Computed values

Calculations on TaPt2Cu [I4/mmm] with EAM (force field) (remark: doubtful: it relaxed to a cell whose proportions differ from the given one's by over 8%) yield a unit cell volume of 116.4 Å³, a number of atoms in the cell of 8 and a volume per atom of 14.55 Å³.
Calculations on Hf2ZrTiO8 [P-42m] with PET-OMAD-S (machine-learned potential) yield a unit cell volume (12 atoms) of 127.2 Å³.
With DFT-r2SCAN, we obtain for CoTeO$_2$F$_2$ [I4$_1$md, #109] a unit cell volume (24 atoms) of 320.4 Å³.
Calculations on InGaAlAs3 [Cm] with DFT-PBEsol yield a unit cell volume (12 atoms) of 292.9 Å³.
Calculations on AlIn$_2$Sb$_3$ [P3m1, #156] with r2SCAN+rVV10 yield a unit cell volume (6 atoms) of 196.4 Å³ and a volume per atom of 32.74 Å³.
Calculations on Ruddlesden–Popper TiLaLiO$_4$ with DFT-r2SCAN yield a unit cell volume of 171.6 Å³ and a number of formula units Z of 2.
Calculations on half-Heusler TiFeTe with r2SCAN+rVV10 yield a unit cell volume (12 atoms) of 197.8 Å³ and a volume per atom of 16.48 Å³.
With DFT-PBEsol, we obtain for Ir$_3$Ce [R$\bar{3}$m, #166] a unit cell volume (hexagonal axes) of 628.9 Å³ and a number of formula units Z of 9.
Calculations on HfZrZnIn [I4/mmm] with DFT-HSE06 yield a unit cell volume of 320.0 Å³, a number of atoms in the cell of 16 and a volume per atom of 20.00 Å³.
With DFT-PBE, we obtain for alpha-Zr [P6$_3$/mmc, #194] a unit cell volume (2 atoms) of 46.54 Å³ and a volume per atom of 23.27 Å³.
With DFT-PBEsol, we obtain for PtTa$_4$ [P$\bar{1}$, #2] a unit cell volume (Z = 1) of 85.30 Å³.
Calculations on wurtzite AlN [P63mc] with DFT-PBE yield a unit cell volume of 42.82 Å³ and a number of atoms in the cell of 4.